Calculated properties

* Hf2CN (P4/nmm), (100) surface, 8.0 Å film: r2SCAN+SOC (remark: doubtful: it includes the strain energy of another functional's geometry) surface energy 3.47 J/m2
* Ti2GeO6 (C2/c), (010) surface, 12.3 Å film: LDA (remark: doubtful: it includes the strain energy of another functional's geometry) surface energy 1.61 J/m2
* orthorhombic CaBe2Te3 (Imm2, no. 44), (010) facet: r²SCAN surface energy 0.28 J/m2
* orthorhombic CdZn2Te3 (Imm2, no. 44), (130) facet: r2SCAN+rVV10 surface energy 0.52 J/m2